DFT results

Calculations on Rb4La3YS8 in R-3m (at a temperature of 300 K) with r²SCAN+rVV10 yield a phonon frequency at which cumulative κ_lat reaches 50% of the total of 44 cm-1 and a phonon frequency at which cumulative κ_lat reaches 90% of the total of 95 cm-1.